Computed values

| Compound | Space group | Case | Theory | Remark | Result |
|---|---|---|---|---|---|
| CuGa0.75Fe0.25S2 | I-42d | random alloy | r²SCAN | - | mean separation between nearest-neighbor gallium and sulfur atoms 2.29 angstrom; mean separation between nearest-neighbor iron and sulfur atoms 2.28 angstrom |
| K₄Tl₃ScO₈ (potassium thallium scandium oxide) | #166 | - | r²SCAN | - | Sc 3d PDOS per atom integrated over occupied states 1.1; VBM-referenced center of mass of the occupied Sc 3d partial DOS -2.11 eV; O 2p PDOS per atom integrated over occupied states 5.0; VBM-referenced center of mass of the occupied O 2p partial DOS -1.56 eV |
| Rh₄ZnB₃ (rhodium zinc boride) | #47 | - | r²SCAN | - | volume-normalised absorption cross-section of a small spherical particle in water over 400–700 nm 16 μm²/μm³; volume-normalised absorption cross-section of a small spherical particle in water over 700–1350 nm 7.0 μm²/μm³ |
| BSb | F-43m | on the r2SCAN structure | G₀W₀@HSE06 | - | calculated electronic band gap 1.4 eV |
| AgTaS₃ (silver tantalum sulfide) | #63 | sulfur-site phosphorus, 8f (0, 0.33, 0.57), growth conditions giving the lowest defect formation energy | r2SCAN with HSE06 band edges | further charges may be stable | defect formation energy at mid-gap 1.96 eV |
| Sn₄Sb₂P | #166 | - | r2SCAN+rVV10 | - | calculated electronic band gap Eg with SOC included 0.00 eV |
| Nb2Co8NiGa | P3m1 | - | GGA-PBEsol | - | mean atomic volume 12 Å³ per atom |
| Mn7GeN2 | P4/mmm | - | r²SCAN | - | magnetization 0.24 T; spin polarization of the density of states at the Fermi level -18 % |
| Li₅NbO₅ (lithium niobium oxide) | #12 | - | r²SCAN | - | optical dielectric constant calculated with r2SCAN 3.60 |
| Sc-Zr-Ir-Pt compound ScZrIrPt | #216 | - | r²SCAN | - | shear modulus 32.0 GPa; Young's modulus 90.5 GPa; lateral contraction ratio ν 0.41; mass density 12.2 g/cc; bulk modulus B 173 GPa; elastic anisotropy index Aᵁ 3.0 |
| rhombohedral Ti₈C₅ (011̄2) deposited on cubic NaBr (100) | - | - | r2SCAN+rVV10 with HSE06 band edges | this method failed a lab check: a barrier's change between two metals on one substrate | electron barrier height 0.918 eV; hole barrier height 4.42 eV |
| sarcopside-type tribasic magnesium phosphate | - | 300 K | r²SCAN | - | median heat-carrier MFP 32 nm; thermal-conductivity-weighted median phonon group velocity 4.0 km s⁻¹; median phonon scattering time for heat-carrying modes 7.8 ps |